* Ag1 Er1 O8 W2 in C2/m, monoclinic: r2SCAN vibrational entropy (50 K) 31 J/(mol K), vibrational entropy (100 K) 86 J/(mol K), vibrational entropy (200 K) 188 J/(mol K), vibrational entropy (298 K) 271 J/(mol K), vibrational entropy (600 K) 449 J/(mol K), vibrational entropy (1000 K) 593 J/(mol K)
* Mn3 P4 Rh3 Sc1 in P-6m2, hexagonal: PBEsol+DMFT electronic heat capacity coefficient γ 39.13 mJ/(mol K²)